DFT results

HfZrAg10 (I4/mmm, #139) was studied in rev-vdW-DF2 (remark: doubtful: it includes the strain energy of another functional's geometry), where its ZrAg5–HfAg5 mixing energy (P4/mmm endmembers as reference) equals 0.550 meV/atom.